C10H10AgN3O5 (P-1, No. 2) | r2SCAN+rVV10 shifted to the HSE06 gap | refractive index at 589 nm in a direction 58° from the a axis: 1.64 | index of refraction at 589 nm for light polarized 32° from the c-axis: 1.88 | refractive index for 589 nm light polarised at an angle of 26° to the b-axis: 1.95
La3NiGeS7 (P1, No. 1) | r2SCAN shifted to the HSE06 gap | refractive index for 589 nm light polarised at an angle of 33° to the b-axis: 2.56 | index of refraction at 589 nm for light polarized 20° from the c-axis: 2.57 | refractive index at 589 nm in a direction 24° from the a axis: 2.65
VB2O4 (C2/c, No. 15) | r2SCAN+U shifted to the HSE06 gap | refractive index along a* (λ = 589 nm): 1.81 | refractive index at 589 nm for light polarized along b: 1.86 | refractive index at 589 nm for light polarized along c: 1.91
Cs2Rb3PuO6 (C2/m, No. 12) | r2SCAN shifted to the HSE06 gap | refractive index at 589 nm in a direction 26° from the a axis: 1.94 | refractive index at 589 nm for light polarized along b: 1.95 | index of refraction at 589 nm for light polarized 48° from the c-axis: 1.95